With DFT-r2SCAN, we obtain for intermetallic NiZn₃ [P6₃/mmc] a free-carrier plasma frequency of 7.29 eV, a √⟨v_F²⟩ of 8.22 ×10⁵ m/s, a ρλ of 8.08 ×10⁻¹⁶ Ω m², a lowest Drude plasma frequency of 6.81 eV, a maximum plasma frequency of 8.17 eV and a ρ0λ along the best axis of 6.81 ×10⁻¹⁶ Ω m².
With DFT-r2SCAN, we obtain for Sr₃In₂Ge₄ (strontium indium germanide) [C2/m] a free-carrier plasma frequency of 1.11 eV, a √⟨v_F²⟩ of 4.09 ×10⁵ m/s, a ρλ of 181 ×10⁻¹⁶ Ω m², a lowest Drude plasma frequency of 0.67 eV, a maximum plasma frequency of 1.49 eV and a ρ0λ along the best axis of 117 ×10⁻¹⁶ Ω m².
Calculations on intermetallic VFe₂Rh₃ [Cmmm] with DFT-r2SCAN yield a free-carrier plasma frequency of 4.06 eV, a √⟨v_F²⟩ of 3.47 ×10⁵ m/s, a ρλ of 12.1 ×10⁻¹⁶ Ω m², a lowest Drude plasma frequency of 3.68 eV, a maximum plasma frequency of 4.72 eV and a ρ0λ along the best axis of 9.08 ×10⁻¹⁶ Ω m².
Calculations on ordered Ba₀.₅Sr₀.₅GaGe [P6₃/mmc] with DFT-r2SCAN yield a free-carrier plasma frequency of 2.87 eV, a √⟨v_F²⟩ of 4.08 ×10⁵ m/s, a ρλ of 25.2 ×10⁻¹⁶ Ω m², a lowest Drude plasma frequency of 2.81 eV, a maximum plasma frequency of 2.99 eV and a ρ0λ along the best axis of 25.0 ×10⁻¹⁶ Ω m².